Computed values

* cubic MoSi [Pm-3m, #221]: PBEsol+DMFT electronic specific heat coefficient 8.082 mJ/(mol K²)
* rhombohedral Fr2TaTe3O12 [R-3m, #166]: r2SCAN hull distance 0.0 meV atom⁻¹, Fermi-level density of states 0.15 per eV per atom, bare Sommerfeld coefficient 6.5 mJ/(mol K²), ρ 7.11 g/cm3, DFT+SOC formation energy -1.679 eV atom⁻¹
* triclinic KV2(P2O7)2 [P-1, #2]: r²SCAN+U hull distance 0.0 meV atom⁻¹, Fermi-level density of states 0.13 per eV per atom, bare Sommerfeld coefficient 6.3 mJ/(mol K²), ρ 2.87 g/cm3
* monoclinic Zr2TiWN4 [C2/m, #12]: PBEsol+DMFT electronic specific heat coefficient 5.008 mJ/(mol K²)
* monoclinic Ni2MnPtO8 [P2/m, #10]: r²SCAN+U phonon entropy at 50 K 7 J/(mol K), phonon entropy at 100 K 36 J/(mol K), phonon entropy at 200 K 118 J/(mol K), phonon entropy at 298 K 196 J/(mol K), phonon entropy at 600 K 372 J/(mol K), phonon entropy at 1000 K 517 J/(mol K)
* tetragonal V3PdCu [I4mm, #107]: r2SCAN hull distance 0.0 meV atom⁻¹, cohesive energy (E_coh) 4.53 eV atom⁻¹, Fermi-level density of states 0.84 per eV per atom, bare Sommerfeld coefficient 9.85 mJ/(mol K²), ρ 7.99 g/cm3
* melt-quenched amorphous SiAlON (30 at.% Si, 8 at.% Al, 42.2 at.% O and 19.8 at.% N): r²SCAN+rVV10 (remark: a learned potential made the glass) vibrational entropy S_vib at room temperature 1.49 k_B per atom, zero point energy EZP 104 meV atom⁻¹
* melt-quenched amorphous niobium lanthanum oxide (Nb0.57La0.43O2.07): r²SCAN+rVV10 (remark: a learned potential made the glass) vibrational entropy S_vib at room temperature 2.67 k_B per atom, zero point energy EZP 64.2 meV atom⁻¹